{"compound": "Pt3RuNb4", "space_group": "Pmmm, #47", "method": "r2SCAN", "mean Bader charge (Nb) [e]": 1.11, "mean Bader charge (Ru) [e]": -0.68, "mean Bader charge (Pt) [e]": -1.26}
{"compound": "SrAlF5", "space_group": "P21/c", "method": "r2SCAN", "mean Bader charge (Sr) [e]": 1.76, "mean Bader charge (Al) [e]": 2.64, "mean Bader charge (F) [e]": -0.88}
{"compound": "Bi3Ba5Cl", "space_group": "I4/mcm, #140", "method": "r2SCAN+rVV10", "mean Bader charge (Ba) [e]": 1.28, "mean Bader charge (Bi) [e]": -1.83, "mean Bader charge (Cl) [e]": -0.88}
{"compound": "CoSrBaO4", "space_group": "P21/m, #11", "method": "r2SCAN+U", "mean Bader charge (Ba) [e]": 1.61, "mean Bader charge (Sr) [e]": 1.61, "mean Bader charge (Co) [e]": 1.64, "mean Bader charge (O) [e]": -1.21}
{"compound": "Mo9Se11", "space_group": "Cmcm, #63", "method": "r2SCAN", "mean Bader charge (Mo) [e]": 0.82, "mean Bader charge (Se) [e]": -0.67}
{"compound": "Ba2CuAs2O8", "space_group": "P-1, #2", "method": "r2SCAN+U", "mean Bader charge (Ba) [e]": 1.67, "mean Bader charge (Cu) [e]": 1.20, "mean Bader charge (As) [e]": 2.78, "mean Bader charge (O) [e]": -1.26}
{"compound": "PbCsI2Cl", "space_group": "P4/mmm, #123", "method": "r2SCAN+rVV10", "mean Bader charge (Cs) [e]": 0.88, "mean Bader charge (Pb) [e]": 1.12, "mean Bader charge (I) [e]": -0.63, "mean Bader charge (Cl) [e]": -0.74}
{"compound": "RhCoY2", "space_group": "Amm2, #38", "method": "r2SCAN", "mean Bader charge (Y) [e]": 1.54, "mean Bader charge (Co) [e]": -1.23, "mean Bader charge (Rh) [e]": -1.85}
{"compound": "InWHf2", "space_group": "P4/mmm, #123", "method": "r2SCAN", "mean Bader charge (Hf) [e]": 1.17, "mean Bader charge (W) [e]": -1.42, "mean Bader charge (In) [e]": -0.93}
{"compound": "Sr2LaAl9", "space_group": "R-3m", "method": "r2SCAN", "mean Bader charge (Sr) [e]": 1.19, "mean Bader charge (La) [e]": 1.27, "mean Bader charge (Al) [e]": -0.41}
{"compound": "Ga4IrRh2Sr", "space_group": "R-3m, #166", "method": "r2SCAN", "mean Bader charge (Sr) [e]": 1.36, "mean Bader charge (Rh) [e]": -0.84, "mean Bader charge (Ir) [e]": -0.99, "mean Bader charge (Ga) [e]": 0.33}
{"compound": "LiN3·H2O", "space_group": "P63/mcm, #193", "method": "r2SCAN", "mean Bader charge (Li) [e]": 0.91, "mean Bader charge (O) [e]": -1.27, "mean Bader charge (N) [e]": -0.29, "mean Bader charge (H) [e]": 0.61}